Simulation summary

compound  space group  theory  energy of formation [eV/atom]
AlAu6Ge  I4/mmm, No. 139  r²SCAN  -0.04
C17H15ClO2S  P-1, No. 2  r²SCAN+rVV10  -0.11
Ga2Pt3Sr  P6/mmm, No. 191  TM  -0.84
Ge2Ir3Ni3Si  P-62m, No. 189  MACE-MPA-0 (machine-learned potential)  -0.31
AlPt6Ta  P4/mmm, No. 123  r²SCAN-L  -0.69
Si5Sn  Cmce, No. 64  r²SCAN  0.06
AlMnPd2  P4/mmm, No. 123  r²SCAN  -0.71
BaSrCdAs2  Cmc21  r²SCAN  -1.19